DFT results

| crystal | symmetry | case | experiment | functional | formation energy [eV per atom] |
|---|---|---|---|---|---|
| CoAl3O6 | R32 | - | - | DFT (r2SCAN) | -2.79 |
| Zr4Co4NiPd | Pmmm | 1 + 1 superlattice | - | DFT (PBEsol) | -0.39 |
| ordered MgS0.5Te0.5 | I-42d | - | - | DFT (r2SCAN) | -1.33 |
| VOCl | Pmmn | - | formation enthalpy = -144 kcal/mol (298 K) | PBE+U | -2.08 |
| Sc3InAl | Cmcm | - | - | DFT (r2SCAN) | -0.40 |
| Ag2GaBSe4 | I-4 | - | - | hybrid DFT (HSE06) | -0.37 |
| Cm2Zr2O7 | Fd-3m | - | - | DFT (r2SCAN) | -3.66 |
| BaMnF4 | Cmc2_1 | - | - | revPBE+D3 | -3.09 |